Bi(HSeO$_{3}$)(SeO$_{3}$) in Cc, no. 9, zirconium dopant on a bismuth site (ZrBi), at the chemical potential limit most favorable to the defect by r2SCAN+rVV10 with HSE06 band edges -> formation energy for E$_{F}$ in the middle of the band gap 1.42 eV
Hg$_{2}$Te in Imm2, no. 44 by r2SCAN+rVV10 -> net spin moment 0.00 μB/atom
olivine-type Ca$_{2}$GeS$_{4}$ by r2SCAN and r2SCAN+rVV10 -> static dielectric constant κ 7.9
CeGd$_{3}$S$_{4}$ in C2/m, no. 12 by r2SCAN -> E$_{f}$ -2.29 eV atom⁻¹
Zr$_{5}$TiO$_{6}$ in P$\bar{6}$, no. 174 by AM05 -> electronic density of states near the Fermi level (within about 0.4 eV) 0.156 states/eV per atom, energy relative to the composition-weighted average of TiO and ZrO in their P$\bar{6}$2m forms 19.76 meV per atom
ScHfN in P$\bar{6}$m2, no. 187, under 10 GPa by r2SCAN -> change in cell volume -6.215 %
MgMnCr$_{4}$Se$_{8}$ in F$\bar{4}$3m, no. 216 by r2SCAN -> Mg root mean square displacement (1D RMSD) at 0 K 0.057 Å, Mn root mean square displacement (1D RMSD) at 0 K 0.047 Å, Cr root mean square displacement (1D RMSD) at 0 K 0.042 Å, Se root mean square displacement (1D RMSD) at 0 K 0.041 Å
TaIrCuGa in F$\bar{4}$3m, no. 216 by r2SCAN shifted to the HSE06 gap -> direct absorption coefficient at 589 nm 31 per μm, ideal PCE at 0.5 μm absorber thickness (direct transitions only) 12.5 %
SrLaTi$_{2}$O$_{5}$N in Pc, no. 7 by Meep, on r2SCAN with the gap of HSE06 -> efficiency of one zone of a flat lens at a wavelength of 532 nm 68 %
KLi$_{2}$Sb in Pmmn, no. 59 by PBEsol -> compression modulus 18 GPa
FeRhPt$_{2}$ in Cmmm, no. 65 by r2SCAN -> electronic density of states N(E$_{F}$) with SO coupling 0.83 per eV per atom, SOC-corrected cohesive energy 5.26 eV atom⁻¹
Cs2Zn2F7 in Cmmm by r2SCAN -> minimum Zn–F interatomic distance 1.84 Å, minimum Cs–F interatomic distance 3.07 Å
CaTiIr2 in P4/mmm by r2SCAN -> density ρ 11.49 g/cm^3, average nearest-neighbor distance 2.735 Å, lattice parameter a 3.076 Å, c-axis length 7.216 Å, ⟨d⟩ from the Ir site to its 5 NNs 2.701 Å
Y$_{3}$CuGa$_{3}$Sn$_{2}$ in P$\bar{6}$2m, no. 189 by r2SCAN -> shear modulus 38.4 GPa, modulus of elasticity in tension 98.1 GPa, transverse contraction ratio 0.28, density ρ 6.56 g/cm^3, modulus of hydrostatic compression 73.1 GPa, universal anisotropy index A^U 0.48
Sc$_{2}$TiS$_{4}$ in C2/m, no. 12 by r2SCAN shifted to the HSE06 gap -> static refractive index n(0) 3.19, high-frequency dielectric constant 10.2, refractive index at 589 nm 3.20, long-wavelength birefringence 0.623, optical birefringence at 589 nm 1.314, direct absorption edge (α = 1 μm⁻¹) 1.45 eV
GeB$_{5}$As$_{4}$ in I$\bar{4}$, no. 82, spin-orbit: if heavy by phonons alone in r2SCAN, at 300 K -> ρ$_{ph}$(300 K) 15.53 μΩ-cm, conduction-electron mean free path at 300 K calculated with r2SCAN plus any correction for spin-orbit interaction 14.2 nm